Calculated properties

zirconium silicate (I4_1md, #109) | PBEsol | conventional cell volume 247.1 Å³ | number of formula units Z 4
CdZn4S2Te3 (R3m, #160) | HSE06 | conventional cell volume (hexagonal axes) 792.5 Å³ | number of formula units Z 3 | volume per atom 26.42 Å³
TiMoS4 (P-6m2) | PBE+D3(BJ) | conventional cell volume (6 atoms) 106.4 Å³
Mn3BPO7 (Cm, #8) | PBE+U | conventional cell volume (Z = 4) 594.2 Å³ | volume per atom 12.38 Å³